Simulation summary

| crystal | space group | method | Drude plasma frequency [eV] |
|---|---|---|---|
| Ba3Ru2O7 | I4/mmm | r2SCAN, from the optical spectrum | 2.73 |